Calculated properties

crystal	space group	case	theory	result
Ca3Ni2O6	I4/mmm	-	r2SCAN+U	plasma frequency 1.49 eV; square root of the mean-square Fermi velocity 2.39 ×10⁵ m/s; product of resistivity and mean free path 59.7 ×10⁻¹⁶ Ω m²; smallest principal plasma frequency 0.07 eV; largest principal value of ω_p 1.83 eV; resistivity scaling figure of merit ρλ for the best axis 39.8 ×10⁻¹⁶ Ω m²
Cs2CaH2F2	I4/mmm	-	PBE0+SOC	lowest zone-center optical phonon frequency (negative if imaginary) 50.08 1/cm
monoclinic zirconium dioxide	P21/c, No. 14	Co interstitial (Co_i)	r2SCAN with HSE06 band edges	ε(4+/3+) − E_v 0.30 eV; E_c − ε(4+/3+) 4.91 eV; ε(3+/2+) − E_v 1.36 eV; E_c − ε(3+/2+) 3.84 eV; ε(2+/1+) − E_v 3.06 eV; E_c − ε(2+/1+) 2.15 eV
C2S(011) slab	P21/c, No. 14	CaO termination above Ca, from the bulk band edges	r²SCAN	surface electron affinity 0.14 eV
CdAlBiTe	R3m, No. 160	-	r2SCAN+rVV10 and r2SCAN	electron Fröhlich coupling constant 0.070; polaron binding energy E_pol (electron) 1.7 meV; conduction-band polaron mass 0.033 m₀; hole Fröhlich coupling constant 0.212; polaron binding energy for holes 5.0 meV; effective mass of the hole polaron 0.36 m₀
Zr2Nb2Pt	I4/mmm, No. 139	-	r²SCAN	unscreened intraband plasma energy 4.80 eV; minimum unscreened plasma energy over polarizations 4.04 eV; lowest bulk plasmon energy 10.89 eV; −ε_1/ε_2 at 633 nm 0.32; solar absorptance α_s (opaque) 35 %; fraction of daylight transmitted by a 10-nm-thick film 17 %
cubic CdTe(110) covered by cubic Nb3Ge(110)	-	-	r2SCAN+rVV10	shortest nearest-neighbour distance across the interface 2.75 Å; interface dipole -0.60 eV
InGaS3	Cmc21, No. 36	-	r2SCAN+rVV10	bulk/shear modulus ratio 2.18; longitudinal elastic wave velocity (v_l) 3.92 km s⁻¹; transverse elastic wave velocity v_t 2.09 km s⁻¹; Debye-averaged speed of sound 2.34 km s⁻¹; Debye characteristic temperature 247 K; minimal lattice thermal conductivity (k_min) 0.57 W/m-K
Al2PSb	Pmc21	-0.5% biaxial strain in the (001) plane	PET-OMat-S+D3(BJ) (machine-learned potential)	strain energy per atom 0.576 meV/atom; average of the two in-plane principal stresses (tension taken as positive) -0.768 GPa
Cd4Zn3S6Se	R3m, No. 160	under 1 GPa pressure	r²SCAN	V/N 22.9 Å³ per atom
Ca2Ni6P5	I4/mmm	-	r²SCAN	superconducting Tc (mu* = 0.10) 0.35 K; superconducting Tc (mu* = 0.16) 0.00 K
Co2Ni3Ag	P4/mmm, No. 123	-	GGA-PBEsol	lowest zone-center optical phonon frequency (negative if imaginary) 89.86 1/cm
K2PdCl4F2	I4/mmm	-	r²SCAN	absolute value of the nuclear quadrupole coupling constant of chlorine 50.3 MHz; Cl NQR frequency ν_NQR (highest line) 25.2 MHz; electric field gradient V_zz at F 22.4 ×10²¹ V/m²; η of the EFG at F 0.00
CuZn2InSe4	I-42m, No. 121	-	HSE	V/N 24.0 Å³ per atom
ordered Mg0.5Zn0.5Te	I-42d, No. 122	n-type conduction	HSE06 + spin-orbit coupling	Seebeck coefficient α for a doping density of 1e+18/cm³ at 900 K -424 uV/K; Seebeck coefficient α for a doping density of 1e+19/cm³ at 900 K -240 uV/K; Seebeck coefficient α for a doping density of 1e+20/cm³ at 900 K -149 uV/K
Ba7Cl2F12	P-6	-	r²SCAN	bulk modulus 58 GPa